Simulation summary

When In2NiGeO6 (space group P21/c) is calculated with r²SCAN+U, the modulus of rigidity is 85 GPa and the Young modulus is 223 GPa. When ZnPd2Sc3 (space group P4/mmm) is calculated with PET-MAD-S 1.6 (machine-learned potential), the ΔH_f is -0.76 eV atom⁻¹. When Al4Ir2NiCa (space group R-3m) is calculated with r2SCAN, the L* is 79, the CIELAB a* is 0.00, the colour coordinate b* is 10 and the chroma C* is 10. When U2AuK2Se6 (space group C2/m) is calculated with r²SCAN+rVV10, the average volume per atom is 31.4 Å3/atom. When the (010) surface of CsKC2 (space group Pnma) (8.8 Å film) is calculated with r2SCAN, the surface ionization energy is 3.58 eV. When the N_Br defect in ThNBr (space group P4/nmm) is calculated with r²SCAN+rVV10 with HSE06 band edges (remark: further charges may be stable), the (+4/+3) defect level above the top of the valence band is 0.55 eV, the (+4/+3) defect level below the bottom of the conduction band is 3.08 eV, the (+3/+2) defect level above the top of the valence band is 0.66 eV, the (+3/+2) defect level below the bottom of the conduction band is 2.97 eV, the (+2/+1) defect level above the top of the valence band is 0.93 eV and the (+2/+1) defect level below the bottom of the conduction band is 2.70 eV. We ran PET-OMat-S (machine-learned potential) on UNiP2 (space group P4/nmm) and found that its average volume per atom is 15.8 Å3/atom. When non-crystalline SnO2–Al2O3 (87.6 mol% SnO2, 12.4 mol% Al2O3) is calculated with r²SCAN+rVV10 (remark: a learned potential made the glass; this method failed its lab check; its conductivities tend to be low), the 600 K thermal conductivity by the Allen-Feldman (AF) method is 0.959 W/(m K). We ran r2SCAN on fluorcaphite (SrCa4P3O12F) (T/K = 300) and found that its third-order anharmonic force in classically sampled thermal configurations as a percent of the harmonic force is 13, its percentage share of four-phonon interactions in the scattering of heat-conducting phonons is 21 and its off-diagonal contribution to lattice thermal conductivity in percent is 43. We ran r²SCAN+rVV10 on the InAs (110)/BeSe (110) interface and found that its work of separation is 0.199 J/m2, its shortest interatomic distance across the interface is 2.29 angstrom and its potential step due to the interface dipole is -0.0918 eV. We ran derived from DFT (r²SCAN) on Nb2Li6O7 (space group P-1) and found that its r²SCAN bandgap before the G₀W₀ correction is 0.43 eV. We ran r²SCAN+rVV10 on Bi2PmNa3Te6 (space group C2/m) (remark: 4f levels left out) and found that its calculated band gap E_g is 2.00 eV.